First-principles data

We ran r2SCAN+rVV10 on monoclinic PdRh3Se8 in C2/m, #12 and found that its volume-normalized absorption cross section of a small nanosphere in water (400–700 nm) is 15 μm²/μm³ and its volume-normalized absorption cross section of a small nanosphere in water (700–1350 nm) is 5.9 μm²/μm³.
When GdHBr2 in P63/mmc is calculated with r2SCAN+rVV10, the magnetic moment per atom is 0.00 Bohr magnetons per atom.